Ni7Ag (Fmm2)
functional: EAM (force field)
volume: 11.9 Å³ per atom

Pd3Pt2Bi2 (C2/m)
functional: r2SCAN
volume: 19.0 Å³ per atom